First-principles data

AMSET without the carriers' screening of phonons (r²SCAN's bands fitted to HSE06's, with spin-orbit coupling) predicts that kesterite Ag$_2$GeS$_4$Zn has a fraction of electron scattering due to polar phonons in the pure crystal at 600 K of 92 %, a best-to-worst-axis S²σ ratio at 600 K from AMSET, at the electron concentration that maximizes the best-axis S²σ of 1.0, an n-type PF_max at 600 K (AMSET, best axis) of 4.4 μW/(cm K²), an n-type electrical conductivity from AMSET at a carrier density of 10¹⁹ cm⁻³ and T = 600 K of 111 S/cm and a μ$_e$ (n = 10¹⁹ cm⁻³, 600 K, AMSET) of 69 cm²/Vs.